First-principles data

* Cd(CH4N2S)2(SCN)2 in P-1, conduction-band electrons: HSE06 + spin-orbit coupling Seebeck coefficient at 900 K (doping 1e+18 per cm³) -759 μV/K, Seebeck coefficient at 900 K (doping 1e+19 per cm³) -561 μV/K, Seebeck coefficient at 900 K (doping 1e+20 per cm³) -362 μV/K, Seebeck coefficient at 900 K (doping 1e+21 per cm³) -160 μV/K
* Al6N3P2As in Pm: r2SCAN lattice constant a 6.078 Å, lattice constant b 3.480 Å, lattice constant c 8.466 Å, density 3.161 g/cm³, mean distance to the nearest neighbour 2.023 Å, β of the conventional cell 91.70 °
* Cu3Au(111) deposited on TiN(001) (rock salt structure): r2SCAN+rVV10 work of separation 1.74 J/m², work of adhesion (at most twice the metal's surface energy) 1.74 J/m², contact angle 86 degrees, spacing 2.57 Å
* cassiterite (SnO2), complex formed by Sn-site Al and a missing O atom: r2SCAN binding energy (positive if they attract) (Al_Sn(-1) + v_O(+2) → Al_Sn–v_O(+1)) 1.46 eV
* Ag3VO4 in I-42m: r2SCAN+rVV10 energy of formation -1.23 eV/atom
* Ca3PbS4 in P4/mmm, at 8 GPa: PBEsol (remark: doubtful) static permittivity 18.0
* Zr6Fe2Al in Immm: r2SCAN mean Bader charge (Zr) 0.83 e, mean Bader charge (Fe) -1.87 e, mean Bader charge (Al) -1.23 e
* CaCuSF in P4/nmm, Cu-site Mg, under the most favorable growth conditions for the defect: r2SCAN with HSE06 band edges (remark: further charges may be stable) formation energy with Fermi level at valence band top (charge +1) 0.69 eV, formation energy with Fermi level at valence band top (charge -1) 6.17 eV
* Mg3Cr2Si3O12 garnet: r2SCAN+U energy of formation -2.92 eV/atom
* strontium calcium sulfide (Sr3CaS4) in P4/mmm: r2SCAN lowest optical phonon at the zone centre (negative if imaginary) 64.52 cm⁻¹
* niobium copper silicide (NbCuSi) in P4/nmm: r2SCAN mean Bader charge (Nb) 0.95 e, mean Bader charge (Cu) -0.24 e, mean Bader charge (Si) -0.70 e
* BiMg2ZrO6 in R3: r2SCAN quadrupole coupling size (Zr) 25.5 MHz, highest NQR line (Zr) 7.65 MHz
* In2.167Sc3.833WO12 in R-3, random mixed crystal: HSE06 calculated band gap with spin-orbit coupling 4.49 eV
* BiCu3Se4 in I-42m: PBEsol + spin-orbit coupling phonon-limited resistivity at 300 K 90.0 μΩ cm
* silver gold sulfide (AgAuS4) in P2/c, calculated at 600 K: r2SCAN frequency below which heat is carried in 100 nm grains (50%) 31 cm-1, frequency below which heat is carried in 100 nm grains (90%) 124 cm-1
* CsCl-type LaHg in Pm-3m: r2SCAN vibrational free energy (50 K) 8 meV/atom, vibrational free energy (100 K) -4 meV/atom, vibrational free energy (200 K) -46 meV/atom, vibrational free energy (298 K) -100 meV/atom, vibrational free energy (600 K) -311 meV/atom, vibrational free energy (1000 K) -650 meV/atom
* glassy Ta0.51Al0.31Nb0.18O2.19: r2SCAN+rVV10 (remark: a learned potential made the glass) harmonic heat capacity (500 K) 0.451 J/(g K), harmonic heat capacity (600 K) 0.470 J/(g K)
* Ni2MnS3 in P63/mmc: r2SCAN calculated band gap 0.76 eV
* zirconium gallium nitride (Zr10Ga6N) in P-31m, (10-11) facet, outermost layer Zr, subsurface ZrGa: r2SCAN surface energy 1.87 J/m2
* Pb3GeO6 in R-3: r2SCAN lowest optical phonon at the zone centre (negative if imaginary) 74.97 cm⁻¹, mean electronic relative permittivity 7.451, long-wavelength refractive index (mean over directions) 2.730
* diamond cubic Si in Fd-3m, complex formed by a N substitutional and a Ni interstitial: HSE06 (remark: the host may rearrange around N_Si–Ni_i(0)) transition level above valence band (+1/0) 0.35 eV, transition level below conduction band (+1/0) 0.79 eV
* Cu3VAsO8 in P-1, random mixed crystal: r2SCAN mixing energy 1.5 meV/atom, interaction parameter 0.038 eV per shared site, net spin moment 0.00 μB/atom, density 4.77 g/cm³, volume above Vegard's law 0.0 %
* Ba3Au4In4 intermetallic in Immm: r2SCAN elastic constant (C44) 17.0 GPa, elastic constant (C55) 13.2 GPa, elastic constant (C66) 41.7 GPa
* rubidium silver selenide (RbAg3Se2) in C2/m: r2SCAN highest phonon frequency 180 cm-1, highest longitudinal phonon frequency at gamma 171 cm-1, mean phonon frequency 88 cm-1, Debye temperature of the mean phonon frequency 170 K, widest phonon gap 0 cm-1, zero point energy 16.4 meV/atom
* SrMnAlIn2 intermetallic in P4/mmm: optB86b-vdW+U (remark: not the ground state; doubtful) volume 23.7 Å³/atom
* CaIn2HfO6 in R3: r2SCAN mean electron mass 0.38 m_e
* SbB3O6 in C2, conduction-band electrons: r2SCAN + spin-orbit coupling Seebeck coefficient at 300 K (doping 1e+18 per cm³) -488 μV/K, Seebeck coefficient at 300 K (doping 1e+19 per cm³) -293 μV/K, Seebeck coefficient at 300 K (doping 1e+20 per cm³) -120 μV/K, Seebeck coefficient at 300 K (doping 1e+21 per cm³) -31 μV/K
* C10H6O2 in P-1, at 0.5 GPa: rVV10 volume 9.4 Å³/atom
* EuSnSbO6 in P312: r2SCAN mean electron mass 8.80 m_e
* In2MoO4(TeO3)2 in P21/c, Sn on In's site, site 4e at 0.18 0.74 0.13, in the growth that favours it most: r2SCAN+rVV10 with HSE06 band edges formation energy with Fermi level at valence band top (charge +1) -1.78 eV, formation energy with Fermi level at valence band top (charge 0) 1.16 eV, formation energy with Fermi level at valence band top (charge -1) 4.88 eV
* cesium thallium tin selenide (CsTlSnSe2) in C2/m: r2SCAN+rVV10 field gradient Vzz (Sn) -18.4 ×10²¹ V/m², field gradient's asymmetry (Sn) 0.13
* scandium titanium oxide (Sc2TiO) in P63/mmc, (0001) plane strained biaxially by +2%: BEEF-vdW volume 16.6 Å³/atom